Formula, Space group, Theory, Remark, Result
rhombohedral K2Na2HgAs2, R-3m, r²SCAN+D4+SOC, -, volume of the conventional unit cell (hexagonal axes) 691.1 Å³; number of atoms in the cell 21
bcc gold, -, optB88-vdW, -, unit cell volume 36.17 Å³; number of atoms in the cell 2
CaTi(BO3)2, R-3, r2SCAN, -, "unit cell volume (hexagonal axes, Z = 3) 313.5 Å³"
SrSc2TiO6, P-3m1, LDA, -, unit cell volume (Z = 1) 124.3 Å³
rhombohedral CaMnIn4S8, R3m, r2SCAN, -, unit cell volume (hexagonal axes) 990.4 Å³; number of formula units Z 3
Y2RhAgAl4, Amm2, PET-OMAD-S (machine-learned potential), -, unit cell volume 299.3 Å³; number of atoms in the cell 16
Nb4Ni4Si7, I4/mmm, r2SCAN, -, cell volume 784.8 Å³; number of atoms in the cell 60; volume per atom 13.08 Å³
rhombohedral AuCrO2, R-3m, SevenNet-l3i5 (machine-learned potential), not the ground state, conventional cell volume (hexagonal axes) 152.2 Å³; number of atoms in the cell 12; volume per atom 12.68 Å³
Fe5Sb(PO4)6, P1, r²SCAN+U, -, unit-cell volume 442.4 Å³; number of formula units Z 1
rhombohedral MoReS2Se2, R3m, PBE+D3(BJ), -, "unit-cell volume (hexagonal axes, Z = 3) 326.2 Å³"
monoclinic vanadium(II) phosphate, C2/m, r2SCAN, -, conventional cell volume (78 atoms) 790.9 Å³
orthorhombic SrMgSn, Pnma, r2SCAN, -, unit cell volume 355.3 Å³; number of formula units Z 4
SrO4Cl2, Ccce, rev-vdW-DF2, -, volume of the conventional unit cell 442.3 Å³; number of atoms in the cell 28
LiBaPd, P63/mmc, r2SCAN, -, unit cell volume 161.2 Å³; number of formula units Z 2
orthorhombic SnMo2O6, Cmmm, r²SCAN+U+rVV10, -, volume of the unit cell 420.1 Å³; number of formula units Z 4
monoclinic Sc4NiAs, P21/m, r2SCAN, -, volume of the conventional unit cell 234.2 Å³; number of atoms in the cell 12; volume per atom 19.52 Å³